Computed values

- Al₃Be₁₂Mg₁₁Si₂₃P₄₇ (space group P1): LAK density 2.33 g/cm³, energy above competing phases 88 meV/atom
- SnCuOS (space group P4/nmm), 119Sn Mössbauer parameters: r2SCAN+rVV10 isomer shift against CaSnO3 or SnO2 (Sn) 2.61 mm/s, quadrupole splitting (Sn) 2.13 mm/s, field gradient Vzz (Sn) -25.7 ×10²¹ V/m², field gradient's asymmetry (Sn) 0.00
- ZrHfSeS₅ (space group Pm), free carriers (electrons): r2SCAN with spin–orbit coupling (remark: The undoped crystal's own electrons and holes change the coefficient by 10 μV/K or more up to 10¹⁸ per cm³ at 900 K, and the second set's often at heavier doping and lower temperature too. Those values hang on the gap, and on giving electrons and holes the same relaxation time. r2SCAN usually makes a gap too narrow. HSE06 gives these bands a gap of 1.76 eV) Seebeck coefficient at 900 K (doping 1e+18 per cm³) -696 μV/K, Seebeck coefficient at 900 K (doping 1e+19 per cm³) -508 μV/K, Seebeck coefficient at 900 K (doping 1e+20 per cm³) -311 μV/K, Seebeck coefficient at 900 K (doping 1e+21 per cm³) -126 μV/K
- barium erbium palladium oxide (BaEr₂PdO₅) (space group Immm): BEEF-vdW (remark: doubtful: the cell isn't fully relaxed) computed band gap 0.0 eV
- CuAu-ordered InGaP2 (space group P-4m2), +1% uniaxial strain along [001], other dimensions held: r²SCAN mean distance to the nearest neighbour 2.433 Å, shortest distance from Ga to its first shell of neighbours 2.397 Å, longest distance from Ga to its first shell of neighbours 2.397 Å
- Al₂Ga₂AsSb₃ (space group R3m): PET-OMat-S (machine-learned potential) lowest optical phonon at the zone centre (negative if imaginary) 37.54 cm⁻¹
- C₁₁H₁₉NO₆ (space group P-1): r2SCAN+rVV10 distance to the next valence band 0.00 eV
- Ni₃Zn₂ intermetallic (space group Fdd2): r²SCAN resistivity times mean free path along worst axis 15.7 ×10⁻¹⁶ Ω m²
- Zn₂MoO₇Se (space group P2₁): r2SCAN shifted to the HSE06 gap onset of direct absorption at 1 per μm 5.36 eV, computed onset above band gap 0.06 eV, onset of direct absorption at 10 per μm 5.47 eV, direct absorption at 589 nm 0.00 per μm, efficiency of an ideal solar cell 0.5 μm thick by direct absorption 0.0 %
- vanadium selenide (V₂Se₃) (space group P-1): r²SCAN mean Bader charge (V) 1.36 e, mean Bader charge (Se) -0.91 e
- Se₂S (space group P1), free carriers (electrons): r2SCAN with spin–orbit coupling Seebeck coefficient at 600 K (doping 1e+18 per cm³) -570 μV/K, Seebeck coefficient at 600 K (doping 1e+19 per cm³) -373 μV/K, Seebeck coefficient at 600 K (doping 1e+20 per cm³) -185 μV/K, Seebeck coefficient at 600 K (doping 1e+21 per cm³) -58 μV/K
- SrCaNF (space group R3m), Sr vacancy: r2SCAN with HSE06 band edges unpaired electrons (charge +4) 0.00, unpaired electrons (charge +3) 1, unpaired electrons (charge +1) 1, unpaired electrons (charge -1) 1, unpaired electrons (charge -2) 0.00
- hydrogenated amorphous silicon, with 10% H, boron dopant on a silicon site (B_{Si}), site average: HSE (remark: this method failed its lab check in oxides; a learned potential made the glass; the carrier often lies away from the defect) transition level above valence band (0/-1) 0.40 eV, transition level below conduction band (0/-1) 1.07 eV
- BGaAlP3 (space group P3m1): GGA-PBEsol (remark: doubtful) static dielectric constant 12
- potassium sodium rhodium chloride (KNaRhCl₆) (space group P312): r2SCAN+rVV10 energy above hull 84 meV/atom, cohesive energy 3.11 eV/atom, density 2.55 g/cm³
- beryllium aluminum oxide (BeAl₂O₄) (space group Fd-3m), fluorine at an interstitial site (Fᵢ): r2SCAN, against HSE06's band edges defect's donor level, below the conduction-band bottom 5.80 eV, defect's acceptor level, above the valence-band top 2.83 eV, defect's deepest level, from the nearer band edge 2.83 eV